{"formula": "C14H28CoN2O16P4", "sg": "P-1", "xc": "r2SCAN+rVV10", "Co quadrupolar coupling magnitude [MHz]": 105, "highest Co NQR frequency [MHz]": 21.9}
{"formula": "GaB2As3", "sg": "P63mc", "case": "-1% biaxial strain in the (0001) plane", "xc": "r2SCAN", "cell volume per atom [Å3/atom]": 16.2}
{"formula": "Y2ZnS4", "sg": "Pnma", "case": "Zn on S's site, site 8d at 0.17 0.52 0.25, in the growth that favours it most", "xc": "r2SCAN with HSE06 band edges", "remark": "further charges may be stable", "formation energy at the VBM for charge state -2 [eV]": 9.81}
{"formula": "Y10Mg3Ni", "sg": "P63/mmc", "xc": "r2SCAN", "V_zz at the Mg nucleus [×10²¹ V/m²]": 0.12, "η of the EFG at Mg": 0.30, "Mg quadrupolar coupling magnitude [MHz]": 0.582, "highest Mg NQR frequency [MHz]": 0.172, "V_zz at the Ni nucleus [×10²¹ V/m²]": 8.28, "η of the EFG at Ni": 0.00}